Calculated properties

r2SCAN+rVV10 run on Si0.51B0.32Ge0.17O1.84 glass (remark: a learned potential made the glass; the cells have voids) finished: specific heat capacity in the harmonic approximation at 500 K = 0.915 J/(g K), specific heat capacity in the harmonic approximation at 600 K = 0.978 J/(g K)
r2SCAN+rVV10 run on Hf0.69Ta0.31O2.155 glass (remark: a learned potential made the glass) finished: specific heat capacity in the harmonic approximation at 100 K = 0.116 J/(g K), specific heat capacity in the harmonic approximation at 150 K = 0.172 J/(g K), specific heat capacity in the harmonic approximation at 200 K = 0.217 J/(g K), specific heat capacity in the harmonic approximation at 250 K = 0.251 J/(g K), specific heat capacity in the harmonic approximation at room temperature = 0.276 J/(g K), specific heat capacity in the harmonic approximation at 400 K = 0.308 J/(g K)
DFT-r2SCAN run on Fe0.56B0.22P0.22 glass (remark: a learned potential made the glass) finished: specific heat capacity in the harmonic approximation at 100 K = 0.241 J/(g K), specific heat capacity in the harmonic approximation at 150 K = 0.356 J/(g K), specific heat capacity in the harmonic approximation at 200 K = 0.431 J/(g K), specific heat capacity in the harmonic approximation at 250 K = 0.480 J/(g K), specific heat capacity in the harmonic approximation at room temperature = 0.513 J/(g K), specific heat capacity in the harmonic approximation at 400 K = 0.552 J/(g K)
r2SCAN+rVV10 run on amorphous Sb31As26Se32Te11 (remark: a learned potential made the glass) finished: specific heat capacity in the harmonic approximation at 100 K = 0.197 J/(g K), specific heat capacity in the harmonic approximation at 150 K = 0.226 J/(g K), specific heat capacity in the harmonic approximation at 200 K = 0.239 J/(g K), specific heat capacity in the harmonic approximation at 250 K = 0.245 J/(g K), specific heat capacity in the harmonic approximation at room temperature = 0.249 J/(g K), specific heat capacity in the harmonic approximation at 400 K = 0.253 J/(g K)
r2SCAN+rVV10 run on Si0.5Ta0.5O2.25 glass (remark: a learned potential made the glass) finished: specific heat capacity in the harmonic approximation at 100 K = 0.155 J/(g K), specific heat capacity in the harmonic approximation at 150 K = 0.232 J/(g K), specific heat capacity in the harmonic approximation at 200 K = 0.294 J/(g K), specific heat capacity in the harmonic approximation at 250 K = 0.344 J/(g K), specific heat capacity in the harmonic approximation at room temperature = 0.384 J/(g K), specific heat capacity in the harmonic approximation at 400 K = 0.442 J/(g K)
r2SCAN+rVV10 run on Al0.6Zr0.26Mg0.14O1.56 glass (remark: a learned potential made the glass) finished: specific heat capacity in the harmonic approximation at 500 K = 0.801 J/(g K), specific heat capacity in the harmonic approximation at 600 K = 0.838 J/(g K)
r2SCAN+rVV10 run on Si-N-H glass (33 at.% N and 21 at.% H, balance Si, ρ = 2.543 g/cm³) (remark: a learned potential made the glass) finished: specific heat capacity in the harmonic approximation at 100 K = 0.216 J/(g K), specific heat capacity in the harmonic approximation at 150 K = 0.381 J/(g K), specific heat capacity in the harmonic approximation at 200 K = 0.531 J/(g K), specific heat capacity in the harmonic approximation at 250 K = 0.662 J/(g K), specific heat capacity in the harmonic approximation at room temperature = 0.771 J/(g K), specific heat capacity in the harmonic approximation at 400 K = 0.934 J/(g K)
r2SCAN+rVV10 run on La0.76Ba0.18Hf0.06O1.44 glass (remark: a learned potential made the glass) finished: specific heat capacity in the harmonic approximation at 100 K = 0.176 J/(g K), specific heat capacity in the harmonic approximation at 150 K = 0.239 J/(g K), specific heat capacity in the harmonic approximation at 200 K = 0.280 J/(g K), specific heat capacity in the harmonic approximation at 250 K = 0.305 J/(g K), specific heat capacity in the harmonic approximation at room temperature = 0.322 J/(g K), specific heat capacity in the harmonic approximation at 400 K = 0.341 J/(g K)
r2SCAN+rVV10 run on Ti0.38Zr0.34Ta0.28O2.14 glass (remark: a learned potential made the glass) finished: specific heat capacity in the harmonic approximation at 100 K = 0.167 J/(g K), specific heat capacity in the harmonic approximation at 150 K = 0.260 J/(g K), specific heat capacity in the harmonic approximation at 200 K = 0.334 J/(g K), specific heat capacity in the harmonic approximation at 250 K = 0.389 J/(g K), specific heat capacity in the harmonic approximation at room temperature = 0.430 J/(g K), specific heat capacity in the harmonic approximation at 400 K = 0.483 J/(g K)
r2SCAN+rVV10 run on B0.66C0.08N0.26 glass (ρ = 3.087 g/cm³) (remark: a learned potential made the glass; the glass is under strong stress) finished: specific heat capacity in the harmonic approximation at 100 K = 0.0903 J/(g K), specific heat capacity in the harmonic approximation at 150 K = 0.247 J/(g K), specific heat capacity in the harmonic approximation at 200 K = 0.446 J/(g K), specific heat capacity in the harmonic approximation at 250 K = 0.655 J/(g K), specific heat capacity in the harmonic approximation at room temperature = 0.854 J/(g K), specific heat capacity in the harmonic approximation at 400 K = 1.18 J/(g K)
r2SCAN+rVV10 run on Si–N glass (64 at.% Si and 36 at.% N, ρ = 2.362 g/cm³) (remark: a learned potential made the glass) finished: specific heat capacity in the harmonic approximation at 500 K = 0.913 J/(g K), specific heat capacity in the harmonic approximation at 600 K = 0.958 J/(g K)
r2SCAN+rVV10 run on Si0.13Sb0.51Te0.36 glass (remark: a learned potential made the glass) finished: specific heat capacity in the harmonic approximation at 100 K = 0.171 J/(g K), specific heat capacity in the harmonic approximation at 150 K = 0.193 J/(g K), specific heat capacity in the harmonic approximation at 200 K = 0.204 J/(g K), specific heat capacity in the harmonic approximation at 250 K = 0.210 J/(g K), specific heat capacity in the harmonic approximation at room temperature = 0.214 J/(g K), specific heat capacity in the harmonic approximation at 400 K = 0.218 J/(g K)
r2SCAN+rVV10 run on Sn0.73Al0.27O1.865 glass (remark: a learned potential made the glass) finished: specific heat capacity in the harmonic approximation at 100 K = 0.159 J/(g K), specific heat capacity in the harmonic approximation at 150 K = 0.248 J/(g K), specific heat capacity in the harmonic approximation at 200 K = 0.320 J/(g K), specific heat capacity in the harmonic approximation at 250 K = 0.377 J/(g K), specific heat capacity in the harmonic approximation at room temperature = 0.419 J/(g K), specific heat capacity in the harmonic approximation at 400 K = 0.474 J/(g K)
r2SCAN+rVV10 run on Sn0.78Ga0.13Zn0.09O1.85 glass (remark: a learned potential made the glass) finished: specific heat capacity in the harmonic approximation at 100 K = 0.162 J/(g K), specific heat capacity in the harmonic approximation at 150 K = 0.243 J/(g K), specific heat capacity in the harmonic approximation at 200 K = 0.307 J/(g K), specific heat capacity in the harmonic approximation at 250 K = 0.355 J/(g K), specific heat capacity in the harmonic approximation at room temperature = 0.390 J/(g K), specific heat capacity in the harmonic approximation at 400 K = 0.435 J/(g K)